compound & space group & system & functional & remark & result \\
\hline
Pb3Ti2O5F4 & I4/mmm & at 8 GPa & r2SCAN meta-GGA & - & lattice constant a 3.862 Å; lattice constant c 22.79 Å; density 8.532 g/cm³; mean distance to the nearest neighbour 2.136 Å; shortest distance from O to its first shell of neighbours 1.914 Å; longest distance from O to its first shell of neighbours 1.932 Å \\
Rh2CoSb & I4/mmm & - & r2SCAN meta-GGA & - & electrons per atom (filled shells, Sb 5p) 3.3; band centre from the Fermi level (filled shells, Sb 5p) -5.17 eV \\
PaOI & C2/m & - & HSE06 hybrid DFT & - & theoretical band gap 0.7 eV \\
Bi on α-Ga2O3(0001) & - & - & r2SCAN meta-GGA & - & interface energy 0.14 J/m² \\
HfTi2Si & Cmcm & - & r2SCAN meta-GGA & - & net moment 0.0 μB/atom \\
BaSr3Te4 & Pm-3m & at 600 K & r2SCAN+rVV10 & - & lattice thermal conductivity 3.3 W/(m K); isotopically pure lattice thermal conductivity 3.4 W/(m K); lattice thermal conductivity in 100 nm grains 2.4 W/(m K); lattice thermal diffusivity 3.1 mm²/s; isochoric heat capacity 1.07 MJ/(m³ K); heat capacity weighted anharmonic linewidth percent of frequency 2.9 \\
Hf4Bi2AsP & P-3m1 & - & r2SCAN meta-GGA & - & resistivity times mean free path along worst axis 58.2 ×10⁻¹⁶ Ω m² \\
BaW2TeO9 & P2_1 & nitrogen replacing oxygen, site 2a at 0.21 0.68 0.06 & r2SCAN with HSE06 band edges & - & unpaired electrons (charge +3) 0.00; unpaired electrons (charge +1) 0.00; unpaired electrons (charge 0) 1; unpaired electrons (charge -1) 0.00 \\
MgHg2ZnSe4 & R3m & +1.6% uniaxial strain along [0001] & DFT (PBEsol) & - & volume 27 Å³/atom \\
WFeCo2 & Fm-3m & - & r2SCAN meta-GGA & - & states at the Fermi level 0.57 per eV per atom \\
Mg2GaAl & C2/m & - & r2SCAN meta-GGA & - & elastic constant (C46) -1.3 GPa \\
ScMo & Imma & - & r2SCAN meta-GGA & - & elastic constant (C11) 208 GPa; elastic constant (C12) 61.3 GPa; elastic constant (C13) 69.3 GPa; elastic constant (C22) 193 GPa; elastic constant (C23) 67.6 GPa; elastic constant (C33) 172 GPa \\
CdHgSeS & R-3m & 4 + 4 superlattice & r2SCAN meta-GGA & doubtful: the k-mesh, or the interpolation on it, may be too coarse & density of states within about 0.4 eV of the Fermi level 0.305 states/eV per atom \\
Gd6Co2Ga & Immm & - & r2SCAN meta-GGA & - & nearest neighbours (Co–Co) 2.19 Å; nearest neighbours (Gd–Co) 2.79 Å; nearest neighbours (Gd–Ga) 3.05 Å \\
Ni21Zn2B6 & Fm-3m & - & r2SCAN meta-GGA & - & nearest neighbours (Ni–B) 2.05 Å; nearest neighbours (Ni–Ni) 2.38 Å; nearest neighbours (Ni–Zn) 2.39 Å \\
AlNbO4 & C2/m & - & r2SCAN meta-GGA & - & theoretical band gap 3.4 eV \\